Computed values

* Mg₃NbNi₈Ga₃Ge in Pm3̄m: a learned potential, quasi-harmonic to first order, at constant pressure, without any electrons' part, on a structure that the potential relaxed and DFT didn't MLIP-predicted specific heat at constant pressure at 300 K 382 J/(mol K)
* Y₈SiP₆ in Fm3̄m: a learned potential, quasi-harmonic to first order, at constant pressure, on a structure that the potential relaxed and DFT didn't MLIP-predicted specific heat at constant pressure at 300 K 346 J/(mol K)
* La₂InGa₂ in Cmmm: a learned potential, quasi-harmonic to first order, at constant pressure, without any electrons' part, on a structure that the potential relaxed and DFT didn't MLIP-predicted specific heat at constant pressure at 300 K 123.5 J/(mol K)
* spinel CuAl₅S₈: a learned potential, quasi-harmonic to first order, at constant pressure, without any electrons' part, on a structure that the potential relaxed and DFT didn't MLIP-predicted specific heat at constant pressure at 300 K 300 J/(mol K)
* MnAl₂Te₄ in I4̄: a learned potential, quasi-harmonic to first order, at constant pressure, without any electrons' part, on a structure that the potential relaxed and DFT didn't MLIP-predicted specific heat at constant pressure at 300 K 163.8 J/(mol K)
* MgAu in I41/amd: a learned potential, quasi-harmonic to first order, at constant pressure, without any electrons' part, on a structure that the potential relaxed and DFT didn't MLIP-predicted specific heat at constant pressure at 300 K 49.2 J/(mol K); vs experiment: MgAu (Pm-3m): heat capacity 49.8 J/(mol K) (290 to 373 K, mean over 17-100 C)
* ScNiCuGa in F4̄3m: a learned potential, quasi-harmonic to first order, at constant pressure, without any electrons' part, on a structure that the potential relaxed and DFT didn't MLIP-predicted specific heat at constant pressure at 300 K 97.2 J/(mol K)
* LiNd4Ga6Al6 in Im-3m: a learned potential, quasi-harmonic to first order, at constant pressure, on a structure that the potential relaxed and DFT didn't MLIP-predicted specific heat at constant pressure at 300 K 406 J/(mol K)
* LaAl2Ge2 in P-3m1: a learned potential, quasi-harmonic to first order, at constant pressure, on a structure that the potential relaxed and DFT didn't MLIP-predicted specific heat at constant pressure at 300 K 117.5 J/(mol K)